Formula; Symmetry; Functional; Remark; Result
SnSi3; P3; GGA-PBE; -; "conventional cell volume 285.3 Å³; number of formula units Z 3"
LaCo2Si; R-3m; SevenNet-0 (machine-learned potential); -; conventional cell volume (hexagonal axes, 12 atoms) 207.1 Å³
Zn2Sn2BiAsSb2; P1; SG4; -; "conventional cell volume 239.7 Å³; number of formula units Z 1"
NiAs-type manganese selenide; P63/mmc; r²SCAN; -; conventional cell volume (Z = 2) 78.90 Å³
FeNi2S4; C2/m; SevenNet-0 (machine-learned potential); doubtful: it relaxed to a cell whose proportions differ from the given one's by over 8%; "conventional cell volume 197.4 Å³; number of atoms in the cell 14; volume per atom 14.10 Å³"
AlGa3S6; P1; PBEsol+D3(BJ); -; "conventional cell volume (10 atoms) 205.0 Å³; volume per atom 20.50 Å³"
KNa2FeO3; Pnma; r2SCAN+U; -; "conventional cell volume 411.6 Å³; number of atoms in the cell 28"
BaLi2SiS3Se; P1; MACE-MPA-0 (machine-learned potential); -; conventional cell volume (Z = 1) 184.5 Å³
MgZnO2; P4/nmm; SevenNet-0 (machine-learned potential); -; "conventional cell volume 79.37 Å³; number of formula units Z 2; volume per atom 9.921 Å³"
Zr2TiSiO8; Cmmm; r²SCAN; -; "conventional cell volume 262.1 Å³; number of atoms in the cell 24; volume per atom 10.92 Å³"
Ta3W; Immm; HSE12s+SOC; -; "conventional cell volume 139.8 Å³; number of atoms in the cell 8"
Ti2CN4; P-3m1; PET-MAD-S 1.6 (machine-learned potential); -; "conventional cell volume 73.72 Å³; number of formula units Z 1"
CrMoN2; P4/mmm; GGA-PBEsol; -; "conventional cell volume 37.13 Å³; number of atoms in the cell 4"
Cd3F2Cl4; I4/mmm; r²SCAN; -; "conventional cell volume (Z = 2) 491.0 Å³; volume per atom 27.28 Å³"
Ti2Nb3Re2Cu; P4/mmm; r²SCAN; -; conventional cell volume (Z = 1) 127.3 Å³
layered LiRhO2; -; vdW-DF-C09; -; conventional cell volume (hexagonal axes, Z = 3) 112.8 Å³
HfZrSi2O8; C2/m; MACE-MPA-0 (machine-learned potential); -; "conventional cell volume 248.9 Å³; number of formula units Z 2; volume per atom 10.37 Å³"
Cs2LuTa2O8; P4/mmm; GGA-PBE; -; conventional cell volume (13 atoms) 230.4 Å³
Ba4N2ClI; R-3m; r²SCAN; -; "conventional cell volume (hexagonal axes) 715.0 Å³; number of formula units Z 3; volume per atom 29.79 Å³"
CaAu2O4; I41/a; HSE; -; conventional cell volume (28 atoms) 364.6 Å³
Re3Mn3Sn2; Pm; LDA; -; conventional cell volume (Z = 1) 113.4 Å³
Li6CaHfO6; R3; r²SCAN; -; "conventional cell volume (hexagonal axes, Z = 3) 429.7 Å³; volume per atom 10.23 Å³"
WAlN; P4/nmm; PET-OMAD-S (machine-learned potential); -; conventional cell volume (6 atoms) 72.58 Å³
Fe2Si3; P-4c2; r²SCAN; -; conventional cell volume (20 atoms) 234.2 Å³
LaNi4Zn2; I4/mmm; PET-OMat-S (machine-learned potential); -; "conventional cell volume 202.5 Å³; number of formula units Z 2; volume per atom 14.47 Å³"
La3AlO; Pm-3m; GGA-PBEsol; -; "conventional cell volume (Z = 1) 122.5 Å³; volume per atom 24.51 Å³"
FrRb2PdF5; P4/mbm; r²SCAN; -; conventional cell volume (Z = 2) 371.7 Å³
FeIr2Sn3; Cmmm; GGA-PBE; -; "conventional cell volume (Z = 2) 240.3 Å³; volume per atom 20.03 Å³"
GaAlAsP; Cm; GGA-PBEsol; -; "conventional cell volume (24 atoms) 515.6 Å³; volume per atom 21.48 Å³"
VSn; P6/mmm; SevenNet-l3i5 (machine-learned potential); -; "conventional cell volume 119.4 Å³; number of atoms in the cell 6"
MnNi3; P4/mmm; GGA-PBE; -; "conventional cell volume 44.74 Å³; number of formula units Z 1"
Mn4RuPd3; I4/mmm; r²SCAN; -; conventional cell volume (16 atoms) 230.7 Å³